DFT results

Task: estimate the DFT-r2SCAN result for V4CoIr4 (I4/mmm).
Answer: E_form -0.4 eV/atom

Task: estimate the DFT-r2SCAN result for Ge on Si's site next to Ge on Si's site in beta-Si3N4 (P63/m).
Answer: metastable (0/1−) defect level above the top of the valence band 4.83 eV and metastable (1−/2−) defect level above the top of the valence band 3.07 eV

Task: estimate the r2SCANh result for InGa5Sb6 (P3m1).
Answer: calculated bandgap 0.5 eV

Task: estimate the r2SCAN+rVV10 result for AlSe (R3m).
Answer: elastic constant C11 101 GPa, elastic constant C12 27.2 GPa, elastic constant C13 9.4 GPa, elastic constant C33 32.1 GPa, elastic constant C44 8.7 GPa and elastic constant C14 2.2 GPa

Q: What does DFT (LDA) give for half-Heusler NbIrGe?
A: The lowest zone-center optical phonon frequency (negative if imaginary) is 204.2 cm-1.

Task: estimate the r2SCAN+rVV10 shifted to the HSE06 gap result for C10H15NO (P2_1).
Answer: refractive index n (λ → ∞) 1.64, ε_inf 2.70, refractive index n (λ = 589 nm) 1.66, optical birefringence (λ → ∞) 0.119, birefringence at 589 nm 0.129 and Abbe number 54

Task: estimate the DFT-r2SCAN result for Cs2Pa3UO12 (R-3m).
Answer: nearest-neighbour bond length d(U–O) 2.07 Å, nearest-neighbour bond length d(Pa–O) 2.15 Å and nearest-neighbour bond length d(Cs–O) 3.47 Å

Task: estimate the DFT-r2SCAN result for Sr2EuRhO6 (P2_1/c).
Answer: volume 14 Å3/atom

Q: What does DFT-r2SCAN give for the 119Sn Mössbauer spectrum of MgMoSn4 (I4/mcm)?
A: The Sn Mössbauer isomer shift with respect to CaSnO3 or SnO2 is 2.11 mm/s, the Mössbauer quadrupole splitting of tin is 1.81 mm/s, the electric field gradient Vzz at Sn is -20.4 ×10²¹ V/m² and the tin electric field gradient (EFG) asymmetry parameter is 0.67.

Q: What does DFT-r2SCAN give for a (10-10)-oriented surface of alpha-uranyl oxide (P-3m1)?
A: The surface ionization energy is 7.9 eV.

Task: estimate the DFT-r2SCAN result for Ni8Al (I4/mmm).
Answer: unscreened Drude plasma frequency ħω_p 5.53 eV, minimum principal-axis bare plasma energy ħω_p,min 5.47 eV, −ε′/ε″ (633 nm) 0.46, fraction of incident sunlight absorbed by an opaque specimen 30 %, T_vis of a 10 nm film 21 % and average interband ε₂ between 800 and 2500 nm 42

Q: What does HSE06 + SOC give for electrons in AgBSe2 (P-1)?
A: The (S²σ/τ)_max at T = 300 K is 4.4 ×10¹⁰ W/(m K² s), the (S²σ/τ)_max at T = 600 K is 14 ×10¹⁰ W/(m K² s) and the (S²σ/τ)_max at T = 900 K is 23 ×10¹⁰ W/(m K² s).